First-principles data

CaSn2Sb2 [Cmcm] was studied in r²SCAN+rVV10, where its formation energy relative to the convex hull equals 135 meV atom⁻¹, its cohesive energy of the solid equals 3.28 eV/atom, its total DOS at the Fermi energy equals 0.32 per eV per atom, its bare linear specific-heat coefficient γ_b equals 3.70 mJ/(mol K²), its mass per unit volume equals 6.16 g/cm^3 and its formation energy E_f calculated with spin–orbit coupling (SOC) equals -0.329 eV/atom.
The (110) facet of VNi8 [I4/mmm] (10.4 Å thick) was studied in PBEsol+DMFT, where its Sommerfeld coefficient γ equals 72.756 mJ/(mol K²).